formula & space group & case & theory & remark & result & lab value \\
\hline
C12H17NS2 & P21 & - & r2SCAN+rVV10 & - & mean net atomic charge of C from Bader analysis 0.01 e; mean net atomic charge of H from Bader analysis 0.07 e; mean net atomic charge of N from Bader analysis -1.13 e; mean net atomic charge of S from Bader analysis -0.06 e & - \\
Ta6NbRu2 & C2/m & - & r2SCAN & - & absorption cross section per unit volume of a small sphere in water from 400 to 700 nm 11 μm²/μm³; absorption cross section per unit volume of a small sphere in water from 700 to 1350 nm 3.6 μm²/μm³ & - \\
AgNaSn2Cl6 (silver sodium tin chloride) & R3, no. 146 & - & HSE06 & - & computed bandgap 4.3 eV & - \\
Cu2NiGeO4 & P2/m, no. 10 & at T = 600 K & r2SCAN+U & - & frequency below which phonons contribute 50% of κ_L 59 cm^-1; frequency below which phonons contribute 90% of κ_L 238 cm^-1 & - \\
ordered In0.75Ga0.25As (210) surface & P-43m, no. 215 & - & r2SCAN+rVV10 & - & surface energy σ 0.6 J/m² & - \\
Hf3NiRhAuAl3 & P-6, no. 174 & - & r2SCAN & metallic, and in good metals electrons carry most of the heat & bulk modulus divided by modulus of rigidity 1.94; speed of sound (longitudinal) 5.00 km/s; transverse speed of sound 2.77 km/s; average sound velocity 3.08 km/s; characteristic Debye temperature Θ 358 K; κ_L,min 0.89 W/(m K) & - \\
NiTiO3 & R-3 & R-3 order with 62% unlike pairs & r2SCAN & not the ground state & volumetric mass density 5.035 g/cc; average nearest-neighbor distance 1.888 angstrom; a-axis length 5.045 angstrom; c-axis lattice parameter 27.76 angstrom & NiTiO3 (hexagonal, R-3): density = 5 g/cm³ (298 K) \\
Mg3Au2Ge4 (magnesium gold germanide) & C2/m, no. 12 & - & HSE06 & - & computed bandgap 0.0 eV & - \\
intermetallic Co2VIn & P4/mmm, no. 123 & - & r2SCAN & - & V atomic magnetic moment μ(V) 0.33 μB & - \\
Hf2Rh2Cu2InAl & P-4m2 & - & r2SCAN & - & elastic shear modulus 49.3 GPa; elastic modulus 135 GPa; Poisson ratio (ν) 0.36; volumetric mass density 10.9 g/cc; B 166 GPa; universal anisotropic index 1.0 & - \\
Cs2ZrGe3O9 & P63/m & - & r2SCAN & - & 4p-projected electron count per Ge site in the occupied bands 1.0; occupied Ge 4p band center relative to the valence band maximum -3.77 eV; 2p-projected electron count per O site in the occupied bands 5.0; occupied O 2p band center relative to the valence band maximum -1.86 eV & - \\
ordered CdS0.2Te0.8 & I-4m2, no. 119 & - & MS1 & - & formation energy per atom -0.5 eV atom⁻¹ & - \\
V2Mo3Cr2 & C2/m & - & r2SCAN & - & average volume per atom 14 Å³/atom & - \\
ordered Sr0.2Ca0.8Te & I4/mmm, no. 139 & p-type transport & HSE06 + spin-orbit coupling & - & Seebeck coefficient α for a doping density of 1e+18/cm³ at 900 K 589 μV K⁻¹; Seebeck coefficient α for a doping density of 1e+19/cm³ at 900 K 392 μV K⁻¹; Seebeck coefficient α for a doping density of 1e+20/cm³ at 900 K 202 μV K⁻¹; Seebeck coefficient α for a doping density of 1e+21/cm³ at 900 K 69 μV K⁻¹ & - \\
zinc fluorozirconate & Fm-3m, no. 225 & - & r2SCAN shifted to the HSE06 gap & - & long-wavelength index of refraction 1.43; high-frequency dielectric constant 2.03; refractive index at a wavelength of 589 nm 1.43; Abbe number V_d 81; energy at which direct absorption first reaches 1 per micrometre 8.71 eV; computed excess of the optical onset over the energy gap 0.02 eV & - \\
cubic TiC (100) on cubic KCl (100) & - & - & r2SCAN+rVV10 & this method failed a lab check: work of separation & work of separation 0.371 J/m² & - \\